Simulation summary

compound, space group, theory, result
PtSc3O, Pm-3m, DFT-r2SCAN, unit cell volume (5 atoms) 80.18 Å³
Zn4BeS5, I-4m2, HISS, unit cell volume (20 atoms) 368.9 Å³; volume per atom 18.45 Å³
In2SbBi, I-42d, DFT-r2SCAN, unit cell volume (16 atoms) 589.5 Å³; volume per atom 36.84 Å³
Sn3Ge7, I-4m2, PET-OMat-S (machine-learned potential), unit cell volume 551.9 Å³; number of formula units Z 2; volume per atom 27.60 Å³
Sb2O7Se2, Imm2, HSE06+D3, unit cell volume 404.8 Å³; number of atoms in the cell 22; volume per atom 18.40 Å³
ZrSi3O8, C2/m, DFT-r2SCAN, unit cell volume 214.5 Å³; number of formula units Z 2; volume per atom 8.936 Å³
GaSe, I4/mmm, DFT-PBEsol, unit cell volume (Z = 4) 159.3 Å³
AlW, P4/nmm, DFT (LDA), unit cell volume 59.55 Å³; number of formula units Z 2
Zn2SiO4 phase II, -, SevenNet-0 (machine-learned potential), unit cell volume (28 atoms) 331.2 Å³
TaMo3W4B4, Amm2, DFT-PBEsol, unit cell volume 293.1 Å³; number of formula units Z 2; volume per atom 12.21 Å³
AlCuAg, P-3m1, HSE12, unit cell volume (6 atoms) 88.45 Å³
VCuAuAgTe4, P222, DFT (LDA), unit cell volume (Z = 1) 213.0 Å³; volume per atom 26.63 Å³